Crystal & Space group & Functional & Result \\
\hline
AlTi2C MAX phase & P6_3/mmc & LAK & unit cell volume (Z = 2) 112.5 Å³; volume per atom 14.06 Å³ \\
HfLi2I6 & R-3 & rVV10 & volume of the conventional unit cell (hexagonal axes, 27 atoms) 916.3 Å³ \\